Calculated properties

BaSi in contact with Si (110), with La segregated at the interface was studied in r²SCAN, where its areal energy density of the interface equals 0.14 J m-2.

Within r2SCAN+rVV10, Pm-3m NiAl(110) on P63mc AlN(10-10) is found to have a minimum interfacial distance of 1.97 Å and a dipole potential step across the interface of 0.808 eV.

S1 Se1 Sn2 (space group I4_1/amd) (under 2 GPa) was studied in HSE03, where its atomic volume equals 25.1 Å3/atom.

antifluorite rubidium sulfide(111) (outermost layer Rb, subsurface S) was studied in r2SCAN+rVV10, where its half the trace of the surface stress tensor (tensile positive) equals 0.5 N/m.